CuP2 (space group P21/c); HSE06+D3; conventional cell volume (12 atoms): 184.4 Å³
wurtzite LiCl; PET-OMAD-S (machine-learned potential); volume of the unit cell (4 atoms): 80.40 Å³
Fe1 Ru1 (space group Cmmm); DFT-PBE; volume of the unit cell: 53.05 Å³; number of atoms in the cell: 4
Bi2InGaO6 (space group R3); SevenNet-0 (machine-learned potential); conventional cell volume (hexagonal axes): 424.9 Å³; number of formula units Z: 3